{"compound": "Cs4IrS2O2", "space_group": "P-1", "method": "DFT-r2SCAN", "cell volume [Å³]": 272.0, "number of formula units Z": 1}